Computed values

According to DFT-HSE06, a (10-10) film of Cu3Ca2 (about 11 Å thick, with strontium in place of the outermost calcium) has a computed band-gap energy of 0.00 eV.
According to DFT-HSE06, Hg2KF5 (space group P2_1/c) has a computed direct gap Eg^dir of 3.30 eV.
At the DFT-r2SCAN level, the 119Sn Mössbauer spectrum of SnAu2Cu2 (space group P4/mbm) shows a Sn Mössbauer isomer shift with respect to CaSnO3 or SnO2 of 2.30 mm/s, a ΔEQ(Sn) of 0.08 mm/s, a Vzz(Sn) of -1.02 ×10²¹ V/m² and an electric field gradient asymmetry η at the tin nucleus of 0.00.
According to DFT-r2SCAN, LiEu2CN2Br3 (space group Fd-3m) has a shortest C–N distance of 1.23 Å, a shortest Eu–N distance of 2.55 Å and a shortest Li–Br distance of 2.77 Å.
According to PBEsol0, SnHgAg2STe3 (space group Cm) (under biaxial strain of -0.8% in the (010) plane) (remark: doubtful) has a computed min. direct gap of 0.916 eV.
According to r2SCAN+rVV10 with HSE06 band edges, SrTiO3(100) [Pm-3m] grown on Cu2CdSnS4(001) [I-42m] has a valence band step from the substrate to the film of -1.46 eV and a conduction band step from the substrate to the film of 0.81 eV.
At the MS2 level, HfCaSiO5 (space group C2/c) (remark: doubtful: it includes the strain energy of another functional's geometry) shows a ΔEf of -3.37 eV per atom.
At the DFT-r2SCAN level, GaPdF6 (space group P-1) (at 600 kelvin) shows a lattice thermal conductivity κL in the a direction of 4.5 W m⁻¹ K⁻¹, a lattice thermal conductivity along [010] of 3.9 W m⁻¹ K⁻¹ and a c-axis phonon thermal conductivity kph of 5.6 W m⁻¹ K⁻¹.